a model fitted to full electron-phonon transport (PBEsol, on bands fitted to HSE06's) gives orthorhombic Al₅As₃Se₃ [Pmm2] an optimized power factor S²σ for electron doping (directional mean, model calibrated on full matrix elements) of 12 μW/(cm K²).